Formula & Symmetry & Functional & Bulk modulus B [GPa] \\
\hline
hafnium titanium carbide (Hf₃TiC₄) & Cmmm & r²SCAN & 246 \\
intermetallic NbRh₂Ir & P4/mmm & r²SCAN & 295 \\